First-principles data

r²SCAN+rVV10 predicts that CuNbTe2 (P21/m) has a position of the highest-frequency line in the Nb-93 NQR spectrum of 5.05 MHz.
DFT (LDA) predicts that a sheet of MoSSe (P63mc) (1 layer) has an energy of cleavage of 0.25 J/m2.
DFT (PBEsol) predicts that ZnSiN$_{2}$ (zinc silicon nitride) (No. 166) (under biaxial strain of +2% in the (11-20) plane) has an average volume per atom of 8.8 Å³/atom.
r²SCAN+rVV10 predicts that ordered Mg$_{0.5}$Zn$_{0.5}$Mn$_{2}$As$_{2}$ (No. 121) has a density of 4.91 g/cc and a crystal binding energy relative to isolated atoms of 3.38 eV per atom.